Computed values

Calculations on TiCoCuSn (space group F-43m, no. 216) with r2SCAN yield a magnetic moment of 0.00 μB per formula unit.
With r²SCAN+U, we obtain for TiV2O4 (space group Fd-3m, no. 227) a magnetic moment of 0.00 μB per formula unit.
With PBE, we obtain for CeTa2O6 (space group P-1) a magnetic moment of 1.00 μB per formula unit.
With r2SCAN, we obtain for RbSn (space group C2/c) a magnetic moment of 0.00 μB per formula unit.
Calculations on LiB (space group P6_3/mmc, no. 194) with r2SCAN yield a magnetic moment of 0.00 μB per formula unit.
With PBE, we obtain for SbAsO3 (space group F-43m, no. 216) a magnetic moment of 0.00 μB per formula unit.
Calculations on YFe4B8 (space group Fmmm) with r2SCAN yield a magnetic moment of 0.00 μB per formula unit.
Calculations on HgTiTeO6 (space group Pna2_1, no. 33) with r2SCAN yield a magnetic moment of 0.00 μB per formula unit.
Calculations on Ti4Co3Ni (space group R-3m, no. 166) with r2SCAN yield a magnetic moment of 1.24 μB per formula unit.
With TASK, we obtain for MnNb2O6 (space group C2/m) (remark: other calculations of this phase find no net moment) a magnetic moment of 5.00 μB per formula unit.
Calculations on AgAlO2 (space group Pna2_1, no. 33) with r²SCAN+rVV10 yield a magnetic moment of 0.00 μB per formula unit.
Calculations on Mg2GeSe4 (space group Pnma) with r2SCAN yield a magnetic moment of 0.00 μB per formula unit.
Calculations on Mn2FeNi (space group P4/mmm, no. 123) with rSCAN yield a magnetic moment of 10.41 μB per formula unit.
With r²SCAN+rVV10, we obtain for AgInF6 (space group R-3, no. 148) a magnetic moment of 0.00 μB per formula unit.
With r2SCAN, we obtain for La3O3Se (space group C2/m, no. 12) a magnetic moment of 0.00 μB per formula unit.
Calculations on Co4CuRhAl2 (space group Cmmm, no. 65) with PBEsol (remark: another spin order may be lower) yield a magnetic moment of 1.93 μB per formula unit.